First-principles data

[r2SCAN] rhombohedral AgBiS2 (R-3m, rhombohedral), hole trapped by its own lattice distortion (remark: no self-trapped carrier was found): trapping energy = 0.00 eV
[r2SCAN] SrNi2Sn (R-3m): plasma frequency = 5.02 eV, rms Fermi velocity = 6.13 ×10⁵ m/s, resistivity times mean free path = 12.5 ×10⁻¹⁶ Ω m², lowest plasma frequency = 2.15 eV, highest plasma frequency = 5.96 eV, resistivity times mean free path along best axis = 9.03 ×10⁻¹⁶ Ω m²
[r2SCAN] monoclinic Hf3Ni2SiGe3 (Cm, monoclinic): volume = 16 Å³ per atom
[r2SCAN with HSE06 band edges] Sr2Hf3O8 (C2/m), Hf vacancy, site 4h at 0 0.26 0.5: unpaired electrons (charge +3) = 1, unpaired electrons (charge +2) = 0.00, unpaired electrons (charge +1) = 1, unpaired electrons (charge 0) = 2, unpaired electrons (charge -1) = 1, unpaired electrons (charge -2) = 0.00
[r2SCAN] orthorhombic Ca2Pt3CuAs4 (C222, orthorhombic), point defect Si_As (site 2 of 3), 1 out of 12: lattice constant a = 6.033 Å, lattice constant b = 6.046 Å, lattice constant c = 10.28 Å, mean distance from the doped site to its 4 nearest neighbours = 2.410 Å, change in volume per atom = -0.882 %
[r2SCAN] KBeP3O9 (P212121): electron mass (along a) = 0.55 m_e, electron mass (along b) = 0.56 m_e, electron mass (along c) = 0.58 m_e
[r2SCAN] Cu2ZnHfS4 (I-42m): bulk modulus = 80 GPa
[r2SCAN] tetragonal Pd5Au2Al (I4/mmm, tetragonal): field gradient Vzz (Al) = -0.47 ×10²¹ V/m², field gradient's asymmetry (Al) = 0.00, quadrupole coupling size (Al) = 1.67 MHz, highest NQR line (Al) = 0.501 MHz
[r2SCAN] monoclinic Ag5In2F12 (C2/m, monoclinic): mean field temperature = 170 K, Curie Weiss temperature = -161 K, magnon bandwidth = 91 meV, fastest magnon speed = 87 km/s
[r2SCAN] orthorhombic SrB5O7F3 (Cmc21, orthorhombic), T/K = 600: frequency below which heat is carried in 100 nm grains (90%) = 728 cm-1
[PBE0] Ag2ZrF7 (C2/c) (remark: the magnetic order is undecided): largest atomic moment = 0.33 μB, magnetisation = 0.08 T
[PBEsol+SOC] trigonal NiGeS3 (P-31m, trigonal): largest spin moment on one atom = 0.359 μB, largest orbital moment on one atom, in size = 0.025 μB
[r2SCAN+rVV10] blue vitriol (CuSO4·5H2O) (remark: has imaginary modes): most imaginary phonon frequency = -76 cm-1, highest phonon frequency = 3609 cm-1, highest longitudinal phonon frequency at gamma = 3609 cm-1
[r2SCAN] orthorhombic Zr2CoNi (Amm2, orthorhombic): lattice constant a = 4.042 Å, lattice constant b = 3.244 Å, lattice constant c = 9.914 Å, density = 7.665 g/cm³, mean distance to the nearest neighbour = 2.639 Å, shortest distance from Zr to its first shell of neighbours = 2.641 Å
[r2SCAN] Mg8Ir2Pt (Immm): calculated band gap = 0.0 eV
[r2SCAN] monoclinic CsAlF4·2H2O (C2/c, monoclinic): vibrational free energy (50 K) = 145 meV/atom, vibrational free energy (100 K) = 143 meV/atom, vibrational free energy (200 K) = 133 meV/atom, vibrational free energy (298 K) = 118 meV/atom, vibrational free energy (600 K) = 41 meV/atom, vibrational free energy (1000 K) = -107 meV/atom